Calculated properties

Hf3GeO8 (space group I-42m), gap: HSE06
functional: the Bethe-Salpeter equation (on r2SCAN's bands)
BSE binding energy of the lowest singlet exciton: 0.781 eV
energy of the first bright exciton relative to the lowest singlet exciton: 191 meV
offset above S_1 of the lowest singlet exciton that is not optically dark: 0.000 meV
total oscillator strength of the lowest bright exciton: 1.44 per nm³
lowest bright exciton oscillator strength for optimally polarised light: 4.3 per nm³
energy of the lowest singlet exciton relative to the lowest triplet: 49.8 meV

triclinic Sc11Nb3O24 (space group P1)
functional: the Bethe-Salpeter equation (on r2SCAN's bands)
BSE binding energy of the lowest singlet exciton: 0.795 eV
energy of the lowest singlet exciton relative to the lowest triplet: 84.1 meV
lowest bright exciton oscillator strength for optimally polarised light: 0.64 per nm³
total oscillator strength of the lowest bright exciton: 0.21 per nm³
offset above S_1 of the lowest singlet exciton that is not optically dark: 0.000 meV
energy of the first bright exciton relative to the lowest singlet exciton: 164 meV

triclinic ordered Hf0.25Zr0.75O2 (space group P1)
functional: the Bethe-Salpeter equation (on r2SCAN's bands)
BSE binding energy of the lowest singlet exciton: 0.650 eV
energy of the lowest singlet exciton relative to the lowest triplet: 50.7 meV
lowest bright exciton oscillator strength for optimally polarised light: 0.9 per nm³
total oscillator strength of the lowest bright exciton: 0.31 per nm³
offset above S_1 of the lowest singlet exciton that is not optically dark: 0.000 meV
energy of the first bright exciton relative to the lowest singlet exciton: 32 meV

monoclinic BaPdP2O7 (space group C2/c)
functional: the Bethe-Salpeter equation (on r2SCAN's bands)
BSE binding energy of the lowest singlet exciton: 2.495 eV
energy of the first bright exciton relative to the lowest singlet exciton: 1860 meV
offset above S_1 of the lowest singlet exciton that is not optically dark: 1670 meV
total oscillator strength of the lowest bright exciton: 0.21 per nm³
lowest bright exciton oscillator strength for optimally polarised light: 0.6 per nm³
energy of the lowest singlet exciton relative to the lowest triplet: 872.2 meV